Calculated properties

Task: estimate the r2SCAN result for Mn2Fe5 in P-1.
Answer: magnetic moment 1.8 μ_B/atom

Task: estimate the r2SCAN result for Ti$_{3}$Cu$_{2}$In$_{3}$ in No. 189.
Answer: magnetic moment 0.0 μ_B/atom